First-principles data

DFT-r2SCAN run on Mo2InC (P-6m2) finished: density of electronic states g(E) within roughly 0.2 eV on either side of the Fermi level = 0.544 states/eV per atom, average Fermi velocity = 3.911 10⁵ m/s, ħω_p (directional average) = 4.422 eV, unscreened plasma energy in the basal plane = 4.867 eV, intraband plasma energy for polarisation parallel to the c axis = 3.362 eV, product of resistivity and electron mean free path, averaged over directions = 11.28 10⁻¹⁶ Ω m²
PBEsol+U+SOC run on erbium silver telluride ErAgTe2 (No. 113), (100) surface plane, 3.5 Å slab finished: density of electronic states g(E) within roughly 0.2 eV on either side of the Fermi level = 1.139 states/eV per atom, maximum spin magnetic moment on a single atom = 2.444 μB, maximum absolute m_orb over all atomic sites = 2.794 μB
DFT-PBEsol run on TaVC (P31m) finished: density of electronic states g(E) within roughly 0.2 eV on either side of the Fermi level = 0.471 states/eV per atom, G_VRH = 140.9 GPa, E_VRH = 360.2 GPa, c11 = 457.8 GPa, c12 = 187.1 GPa, c13 = 171.3 GPa
DFT-HSE06 run on mercury antimonide HgSb2 (No. 164) finished: density of electronic states g(E) within roughly 0.2 eV on either side of the Fermi level = 0.271 states/eV per atom, average Fermi velocity = 8.967 10⁵ m/s
TASK run on C54 titanium digermanide (No. 70), under uniaxial strain of -1.5% in the [001] direction, other dimensions fixed finished: density of electronic states g(E) within roughly 0.2 eV on either side of the Fermi level = 0.293 states/eV per atom
TPSS run on Nb-Ru compound Nb2Ru3 (No. 139) finished: density of electronic states g(E) within roughly 0.2 eV on either side of the Fermi level = 0.755 states/eV per atom
AM05 run on Ba-Y-Zn compound Ba3YZn4 (No. 123) finished: density of electronic states g(E) within roughly 0.2 eV on either side of the Fermi level = 0.774 states/eV per atom
DFT-PBEsol run on Ru-Ni-Al compound Ru3Ni2Al5 (No. 10) finished: density of electronic states g(E) within roughly 0.2 eV on either side of the Fermi level = 0.243 states/eV per atom